rhombohedral potassium niobium oxide
functional: MACE-MPA-0 (machine-learned potential)
cell volume (hexagonal axes): 205.9 Å³
number of atoms in the cell: 15

InLuSc (P4/nmm)
functional: PBEsol
cell volume: 149.9 Å³
number of atoms in the cell: 6

zinc metagermanate (C2/c)
functional: PBE
cell volume (Z = 8): 500.9 Å³

Ce4CuIn2Pt3 (Amm2)
functional: r²SCAN
cell volume (Z = 2): 455.1 Å³
volume per atom: 22.76 Å³

Au3Bi2SbSn3 (P1)
functional: r²SCAN
cell volume: 238.7 Å³
number of formula units Z: 1
volume per atom: 26.52 Å³

cotunnite-type tin(II) chloride (Pnma)
functional: HSE06
cell volume: 362.2 Å³
number of atoms in the cell: 12

CaIn2Li2Y (P-3m1)
functional: HSE12s
cell volume: 154.1 Å³
number of atoms in the cell: 6

Cl3HgRb (C2/m)
functional: r2SCAN+rVV10
cell volume: 584.6 Å³
number of formula units Z: 4

Ni2Sn (Fd-3m)
functional: r²SCAN
cell volume: 329.0 Å³
number of formula units Z: 8

β-NbPt3
functional: PET-OMAD-S (machine-learned potential)
cell volume: 245.9 Å³
number of formula units Z: 4
volume per atom: 15.37 Å³

CdI2-type hafnium(IV) selenide
functional: optB88-vdW
cell volume (3 atoms): 77.17 Å³

LaRu2Ga (Cmcm)
functional: r²SCAN
cell volume: 319.0 Å³
number of formula units Z: 4
volume per atom: 19.94 Å³

Hf3TiMn3Ir (Pmmm)
functional: SevenNet-0 (machine-learned potential)
cell volume (Z = 1): 124.3 Å³

SnGe5N8 (R-3m)
functional: LDA
cell volume (hexagonal axes): 431.7 Å³
number of formula units Z: 3

AlKS2 (R-3m)
functional: LDA
cell volume (hexagonal axes, 12 atoms): 233.4 Å³

BiC2Ti3 (P6_3/mmc)
functional: r2SCAN+rVV10
cell volume: 165.6 Å³
number of formula units Z: 2
volume per atom: 13.80 Å³

AsP2RbZn4 (P4/mmm)
functional: HSE06
cell volume: 174.6 Å³
number of formula units Z: 1

inverse perovskite CInSc3
functional: r²SCAN
cell volume (Z = 1): 93.72 Å³

Si2Ta3TiZn2 (Fmm2)
functional: PBEsol
cell volume: 482.6 Å³
number of formula units Z: 4

In2Ti5 (C2/m)
functional: PBEsol
cell volume: 246.1 Å³
number of atoms in the cell: 14

Cs2NiSiTe4 (C2/c)
functional: r2SCAN+rVV10
cell volume: 1224 Å³
number of atoms in the cell: 32

Co5Ga (C2/m)
functional: r²SCAN
cell volume (12 atoms): 135.6 Å³

Au2MgSn (P4/mmm)
functional: LDA
cell volume (4 atoms): 73.38 Å³

Ba3BiO (Pm-3m)
functional: PBEsol
cell volume (5 atoms): 154.5 Å³

As2BaIrRu (I-4m2)
functional: PBEsol
cell volume (10 atoms): 208.7 Å³

Rb2PdO2 (Cmc21)
functional: SevenNet-0 (machine-learned potential)
cell volume (Z = 4): 392.8 Å³

MoN (P63/mmc)
functional: PET-OMAD-S (machine-learned potential)
cell volume (8 atoms): 78.50 Å³

rhombohedral perovskite caesium germanium iodide
functional: vdW-DF2
cell volume (hexagonal axes, Z = 3): 731.1 Å³

Au2CaHf (P4/mmm)
functional: PBEsol
cell volume (4 atoms): 84.28 Å³

dirubidium carbonate (P2_1/c)
functional: r2SCANh
cell volume: 429.6 Å³
number of atoms in the cell: 24

M'-type gadolinium orthotantalate
functional: r²SCAN
cell volume: 151.6 Å³
number of atoms in the cell: 12

S2SeZn3 (P-3m1)
functional: PET-OMat-S (machine-learned potential)
cell volume: 105.4 Å³
number of formula units Z: 1